With DFT (PBEsol), we obtain for Rh3Pb in Fmmm (remark: doubtful: it relaxed to a cell whose proportions differ from the given one's by over 8%) a unit cell volume (Z = 4) of 248.1 Å³. With r2SCAN meta-GGA, we obtain for FeB in Cmcm a volume of the unit cell (Z = 4) of 64.44 Å³. Calculations on hexagonal Ti6InGa in No. 187 with DFT (PBEsol) yield a volume of the unit cell of 133.0 Å³, a number of atoms in the cell of 8 and a volume per atom of 16.62 Å³. Calculations on orthorhombic Rb8K4As3P in No. 44 with SG4 yield a unit-cell volume (32 atoms) of 1266 Å³. With rVV10, we obtain for orthorhombic BaV2O6·H2O in No. 19 a unit cell volume (Z = 4) of 656.6 Å³. Calculations on monoclinic Pd7Ni3 in No. 12 with DFT (PBEsol) yield a unit cell volume (20 atoms) of 268.7 Å³. With PBE0, we obtain for jamesonite Pb4FeSb6S14 a conventional cell volume (50 atoms) of 1256 Å³. Calculations on tetragonal Fe4CoGa in No. 123 with r2SCAN meta-GGA yield a cell volume (6 atoms) of 71.52 Å³ and a volume per atom of 11.92 Å³. With PET-MAD-S 1.6 (machine-learned potential), we obtain for Ga4BAs4Sb in R3m a cell volume (hexagonal axes, Z = 3) of 661.0 Å³. With r2SCAN meta-GGA, we obtain for LaFeIrSi2 in I-4m2 a unit-cell volume of 172.5 Å³ and a number of formula units Z of 2. Calculations on stannite Cu2HgSnSe4 in I-42m with r2SCAN meta-GGA yield a unit-cell volume (16 atoms) of 394.9 Å³. Calculations on orthorhombic CaGe in No. 63 with DFT (PBEsol) yield a volume of the unit cell of 191.9 Å³ and a number of atoms in the cell of 8. Calculations on Li5CuI3Br3 in Cm with r2SCAN+D4 yield a unit cell volume (24 atoms) of 671.0 Å³ and a volume per atom of 27.96 Å³. Calculations on monoclinic Ni10Ir5OsTe32 in No. 5 with r2SCAN meta-GGA yield a volume of the conventional unit cell of 2334 Å³ and a number of atoms in the cell of 96. With rVV10, we obtain for orthorhombic PbHg2ZnTe4 in No. 25 a unit cell volume (8 atoms) of 300.9 Å³ and a volume per atom of 37.61 Å³. Calculations on monoclinic La3Y5O12 in No. 6 with HSE06 hybrid DFT yield a volume of the conventional unit cell of 297.6 Å³ and a number of atoms in the cell of 20. Calculations on VW3CN3 in Pmm2 with DFT-LDA yield a cell volume V (Z = 1) of 76.85 Å³. Calculations on monoclinic In2Al5 in No. 12 with DFT-LDA yield a unit-cell volume (Z = 2) of 263.2 Å³ and a volume per atom of 18.80 Å³. With r2SCAN meta-GGA, we obtain for ZrTiZn2Cu2In2 in P-4m2 a unit cell volume of 131.0 Å³ and a number of formula units Z of 1. With AM05, we obtain for rhombohedral YAlO3 in No. 155 a volume of the unit cell (hexagonal axes) of 341.9 Å³ and a number of formula units Z of 6. With r2SCAN meta-GGA, we obtain for rhombohedral Y2PdZnO6 in No. 148 a cell volume V (hexagonal axes) of 350.1 Å³ and a number of atoms in the cell of 30. Calculations on orthorhombic Nb4SiTe4 in No. 55 with r2SCAN+rVV10 yield a unit cell volume of 945.4 Å³ and a number of atoms in the cell of 36. With DFT-LDA, we obtain for monoclinic IrCuAs2I2 in No. 14 a unit cell volume (12 atoms) of 249.0 Å³. With r2SCAN meta-GGA, we obtain for BaV2O6 in C222 a cell volume (Z = 6) of 851.6 Å³ and a volume per atom of 15.77 Å³. Calculations on alpha-W with CHGNet 0.3.0 (machine-learned potential) yield a unit cell volume (2 atoms) of 32.32 Å³. Calculations on monoclinic BaMnFeF7 in No. 9 with r2SCAN+U yield a unit cell volume (40 atoms) of 539.6 Å³. With DFT-LDA, we obtain for cubic Ti6Al2O in No. 225 a conventional cell volume (36 atoms) of 512.6 Å³. With r2SCAN meta-GGA, we obtain for orthorhombic BaMgF4 in No. 36 a volume of the conventional unit cell (24 atoms) of 347.3 Å³ and a volume per atom of 14.47 Å³. With r2SCAN meta-GGA, we obtain for monoclinic NiAu4S3 in No. 15 a unit cell volume (Z = 8) of 1335 Å³ and a volume per atom of 20.86 Å³. Calculations on tetragonal K8Tl3MgTaO3F12 in No. 107 with r2SCAN meta-GGA yield a unit-cell volume of 1005 Å³ and a number of formula units Z of 2. With MACE-MPA-0 (machine-learned potential), we obtain for tetragonal Cu2CoMnO4 in No. 119 (remark: doubtful: it relaxed to a cell whose proportions differ from the given one's by over 8%) a conventional cell volume of 168.8 Å³, a number of atoms in the cell of 16 and a volume per atom of 10.55 Å³. Calculations on Mo2Al8Si in C2/m with r2SCAN meta-GGA yield a conventional cell volume (Z = 2) of 351.1 Å³.